DFT results

Crystal & Symmetry & System & Theory & Remark & Result & measured \\
\hline
non-crystalline Zr–Ca (54 at.% Zr and 46 at.% Ca) & - & - & DFT-r2SCAN & a learned potential made the glass; the alloy has partly unmixed & harmonic specific heat at 100 K 0.282 J/(g K); harmonic specific heat at 150 K 0.325 J/(g K); harmonic specific heat at 200 K 0.343 J/(g K); harmonic specific heat at 250 K 0.352 J/(g K); harmonic specific heat at room temperature 0.356 J/(g K); harmonic specific heat at 400 K 0.362 J/(g K) & - \\
rock-salt LaS & Fm-3m & on the lattice of ThS & DFT-PBEsol & - & bulk modulus 126 GPa & unstrained LaS (Fm-3m): bulk modulus 89 GPa \\
Bi1 F6 Fe1 & R$\bar{3}$, #148 & - & r2SCAN+U & - & hull distance 54 meV atom⁻¹; density ρ 5.17 g/cm^3; formation energy E$_f$ calculated with spin–orbit coupling (SOC) -2.501 eV atom⁻¹ & - \\
As4 Ge1 Si1 Zn2 & I$\bar{4}$, #82 & electrons & r2SCAN with spin–orbit coupling & The undoped crystal's own electrons and holes change the coefficient by 10 μV/K or more up to 10¹⁸ per cm³ at 900 K, and the second set's often at heavier doping and lower temperature too. Those values hang on the gap, and on giving electrons and holes the same relaxation time. r2SCAN usually makes a gap too narrow. HSE06 gives these bands a gap of 1.34 eV & Seebeck coefficient at 600 K and a carrier concentration of 1e+18 cm⁻³ -465 μV/K; Seebeck coefficient at 600 K and a carrier concentration of 1e+19 cm⁻³ -275 μV/K; Seebeck coefficient at 600 K and a carrier concentration of 1e+20 cm⁻³ -133 μV/K; Seebeck coefficient at 600 K and a carrier concentration of 1e+21 cm⁻³ -67 μV/K & - \\
B4 Hf1 Sc1 & P6/mmm, #191 & - & DFT-r2SCAN & - & unscreened intraband plasma energy 5.50 eV; unscreened plasma energy (minimum over polarisation directions) 5.42 eV; lowest bulk plasmon energy 1.43 eV; energy width of the transparent range above the plasmon 0.00 eV; total solar absorptance of an opaque surface 50 %; visible light transmittance of a 10 nm film 34 % & - \\
YP(100) on top of SnF$_4$(001) & - & - & r2SCAN+rVV10 & this method failed a lab check: work of separation & interfacial work of separation 0.961 J/m^2 & - \\
Rb2LaSbTe3S & Pm & - & AM05 & doubtful & CBM effective mass 0.24 m_0 & - \\
Cs3ZnH5 & I4/mcm & - & DFT-r2SCAN & - & shear modulus 8.8 GPa; Young's modulus 21.7 GPa; Poisson's coefficient ν 0.23; density ρ 3.75 g/cm^3; incompressibility K 13.4 GPa; universal anisotropy index A^U 0.19 & - \\